Simulation summary

With DFT-r2SCAN, we obtain for N on O's site next to Y on Ti's site in anatase TiO2 in I41/amd (remark: N_O–Y_Ti(+6) may not be converged; N_O–Y_Ti(+4) has rearranged away from the named sites; N_O–Y_Ti(+4) may not be converged; the host may rearrange around N_O–Y_Ti(+4); the host may rearrange around N_O–Y_Ti(+6)) a (6+/4+) defect level above the top of the valence band of 0.49 eV.
Calculations on TaFeSi in P2$_1$/m, No. 11 with DFT-r2SCAN yield a Ta 5d orbital occupancy per atom of 4.2, a Ta 5d-band center vs. E$_F$ (occupied states) of -3.09 eV, a Fe 3d orbital occupancy per atom of 6.8, a Fe 3d-band center vs. E$_F$ (occupied states) of -2.74 eV, a Si 3p orbital occupancy per atom of 3.1 and a Si 3p-band center vs. E$_F$ (occupied states) of -4.37 eV.
With r2SCAN with HSE06 band edges, we obtain for the tantalum diboride–3C-SiC(110) interface (remark: this method failed its lab check) an n-type Schottky barrier height of 0.73 eV and a p-type Schottky barrier height of 1.49 eV.
With r2SCAN+DMFT at 600 K with J = 0.45 eV and a fixed double counting, paramagnetic, we obtain for Hf$_4$VC$_3$S$_2$ in P$\bar{3}$m1, No. 164 (j: 0.45, double counting: fixed, bands: r2scan, kelvin: 600) a DMFT bandgap E$_g$ in the PM phase of 0.0 eV, a m*/m$_{DFT}$ from DMFT of 1.37, a Sommerfeld coefficient γ per formula unit from DMFT of 10.5 mJ/(mol K²), a largest persistent on-site moment along one axis in the paramagnetic DMFT solution of 0.57 Bohr magnetons and a maximum instantaneous local moment along a single axis (DMFT) of 1.84 Bohr magnetons.
With DFT-r2SCAN, we obtain for C14 LuRu$_2$ a total magnetic moment per atom of 0.07 μ_B/atom.
With r2SCAN with spin–orbit coupling, we obtain for Sr$_5$Br$_8$Cl$_2$ in P4/n, No. 85 a VB spin splitting of 0.00 meV, an α (VB spin splitting) of 0.00 eV Å, a conduction-band spin splitting of 0.00 meV and a conduction-band spin-splitting constant α of 0.00 eV Å.
With PET-MAD-S 1.6 (machine-learned potential), we obtain for Al$_5$Sb$_3$Se$_3$ in Pmm2, No. 25 a lowest zone-centre optic mode frequency (negative when imaginary) of 42.07 cm-1.
With DFT-r2SCAN, we obtain for Ta8Nb3 in C2/m a DOS at the Fermi level (SOC included) of 1.27 per eV per atom and a cohesive energy including spin-orbit coupling of 7.20 eV/atom.